Calculated properties

| compound | space group | method | result |
|---|---|---|---|
| V₅SbO₁₅ | P4/n | r2SCAN+rVV10 | unit cell volume 494.8 Å³; number of formula units Z 2 |
| ZrMoGe | Pnma | MACE-MPA-0 (machine-learned potential) | unit cell volume 211.2 Å³; number of formula units Z 4 |
| Sb₂Al₂PAs₃ | R3m | r2SCAN | unit cell volume (hexagonal axes, 24 atoms) 661.9 Å³; volume per atom 27.58 Å³ |
| orthorhombic LaScO3 | Pnma | PBE | unit cell volume (Z = 4) 270.8 Å³; volume per atom 13.54 Å³ |
| SnInF₃ | Cmc2₁ | r2SCAN+rVV10 | unit cell volume 365.8 Å³; number of atoms in the cell 20; volume per atom 18.29 Å³ |
| AlCuPt₂ | Fm3̄m | LDA | unit cell volume 213.2 Å³; number of formula units Z 4; volume per atom 13.32 Å³ |
| AlGa₂NSb₂ | P3m1 | r2SCAN | unit cell volume 274.6 Å³; number of formula units Z 2; volume per atom 22.88 Å³ |
| Cd₅S₂Se₂Te | I4̄m2 | PET-OMat-S (machine-learned potential) | unit cell volume 590.3 Å³; number of formula units Z 2 |
| Sc₂CaSi₂ | P4/mbm | r2SCAN | unit cell volume 432.4 Å³; number of atoms in the cell 20 |
| Ta₆CN₅ | Amm2 | PBEsol | unit cell volume (24 atoms) 272.5 Å³ |
| Mg2HgF6 | P42/mnm | r2SCAN | unit cell volume (18 atoms) 227.7 Å³ |
| ZnBa₂I₂Cl₄ | I4/mmm | r2SCAN+rVV10 | unit cell volume (Z = 2) 549.9 Å³ |
| InMg₃Pt₂ | Pn3̄m | PBEsol | unit cell volume (Z = 2) 245.4 Å³ |
| Co₂Mn₃ | C2/m | PBEsol | unit cell volume (10 atoms) 101.0 Å³ |
| Zn₄Nb₃Hf | I4/mmm | r2SCAN | unit cell volume 260.7 Å³; number of atoms in the cell 16; volume per atom 16.29 Å³ |
| Nb₇TiN₈ | Pmmm | MACE-MPA-0 (machine-learned potential) | unit cell volume (16 atoms) 172.9 Å³ |